DFT results

| Crystal | Symmetry | System | Functional | Remark | Result |
|---|---|---|---|---|---|
| SrCaTeSe | R3m | - | r²SCAN+rVV10 | - | me* 0.38 m0 |
| FeAl3 | P42/mnm | conduction electrons | r²SCAN+SOC | The undoped crystal's own electrons and holes change the coefficient by 10 μV/K or more up to 10¹⁸ per cm³ at 300 K, up to 10²⁰ at 600 K and up to 10²⁰ at 900 K, and the second set's often at heavier doping and lower temperature too. Those values, of which some even have their sign reversed, hang on the gap, and on giving electrons and holes the same relaxation time. HSE06 gives these bands a gap of 0.65 eV | maximum power factor divided by relaxation time at 300 K 7.1 ×10¹⁰ W/(m K² s); maximum power factor divided by relaxation time at 600 K 23 ×10¹⁰ W/(m K² s); maximum power factor divided by relaxation time at 900 K 39 ×10¹⁰ W/(m K² s) |
| L12 TiPd3 | - | Sc_{Ti} center, substituted fraction x = 1/8 | DFT-PBEsol | - | ΔE_sub -1.22 eV |
| CsCuZnSe2 | Cmme | - | DFT-PBEsol | - | speed of sound (shear waves, polycrystal) 1.462 km/s; Debye temperature from elastic constants 163.1 K |
| V3Al | P4/mmm | - | DFT-r2SCAN | - | nearest-neighbour spacing d(V–V) 2.57 Å; closest V–Al contact distance 2.71 Å |
| Np2O2Cl5 | Cmmm | - | r²SCAN+rVV10 | - | formation energy -2.41 eV atom⁻¹ |
| Tl2AgCuBr5 | Cmc21 | - | r²SCAN+U+rVV10 | - | Drude plasma frequency 1.32 eV; root mean square (RMS) electron velocity on the Fermi surface 1.87 ×10⁵ m/s; resistivity–mean free path product (ρλ) 57.2 ×10⁻¹⁶ Ω m²; ωp,min 0.48 eV; maximum plasma frequency 1.67 eV; ρ × λ (best axis) 38.1 ×10⁻¹⁶ Ω m² |
| MgCu4Sn | F-43m | - | SCAN+rVV10 | - | electronic density of states near the Fermi level (within about 0.2 eV) 0.138 states/eV per atom |
| Rh4Ir2Pd | R-3m | - | DFT-r2SCAN | - | formation energy 0.01 eV atom⁻¹ |
| LiLaTe2 | Pmmn | - | r²SCAN+rVV10 | - | mh* (∥ b) 0.67 m0; effective hole mass along the crystallographic c axis 0.74 m0; a-axis hole effective mass 1.1 m0 |
| HfZr2Ni4Bi2Sb2 | I-42m | - | r²SCAN shifted to the HSE06 gap | - | theoretical E_onset − Eg 0.57 eV; direct absorption onset at α = 10 μm⁻¹ 1.61 eV; linear absorption coefficient (direct transitions, 589 nm) 43 per μm; ideal solar cell efficiency for a 0.5 μm thick absorber with direct absorption only 15.5 % |
| In2Al5N4As3 | R3m | - | r²SCAN+SOC | - | electronic density of states near the Fermi level (within about 0.4 eV) 0.189 states/eV per atom |
| CdZn2Te3 | Imm2 | - | bond-order (force field) | without LO-TO splitting | highest Γ-point phonon frequency 240 cm-1 |
| amorphous ZrTaSiOx (Zr:Ta:Si = 58:30:12) | - | - | r²SCAN+rVV10 | a learned potential made the glass | harmonic phonon specific heat at 500 K 0.472 J/g·K; harmonic phonon specific heat at 600 K 0.490 J/g·K |
| MgAl8 | I4/mmm | - | DFT-r2SCAN | - | V/N 16.5 Å3/atom |
| TiTa2Nb2 | C2/m | - | DFT-r2SCAN | - | formation energy 0.02 eV atom⁻¹ |